First-principles data

compound; space group; functional; result
Li3Cd2SbO6; Fddd, No. 70; DFT (r2SCAN); conventional cell volume (Z = 8) 1045 Å³
BaSmGe2; Cmcm, No. 63; DFT (PBEsol); "conventional cell volume 452.0 Å³; number of formula units Z 4"
Y4AuCd; P4/mmm, No. 123; SCAN+rVV10; conventional cell volume (6 atoms) 164.3 Å³
BeCd3TeS3; R3m, No. 160; PET-MAD-S 1.6 (machine-learned potential); "conventional cell volume (hexagonal axes) 581.3 Å³; number of atoms in the cell 24"
Cs2ZnF4; I4/mmm, No. 139; DFT (r2SCAN); "conventional cell volume 264.0 Å³; number of formula units Z 2; volume per atom 18.86 Å³"
two-layer pseudowollastonite (CaSiO3); C2/c; rigid-ion Morse (force field); "conventional cell volume 807.2 Å³; number of formula units Z 12"
HgReCl6; R3; r2SCAN+rVV10; "conventional cell volume (hexagonal axes, Z = 3) 617.0 Å³; volume per atom 25.71 Å³"
NiPd2Al2Si; P2_12_12_1, No. 19; DFT (r2SCAN); "conventional cell volume (Z = 4) 320.9 Å³; volume per atom 13.37 Å³"